Q: What does r2SCAN give for La4CoCu3 in Pmm2?
A: The formation energy from the elements is -0.08 eV atom⁻¹.

Q: What does r2SCAN give for Ba2Cu2O3 in C2/m?
A: The formation energy from the elements is -1.83 eV atom⁻¹.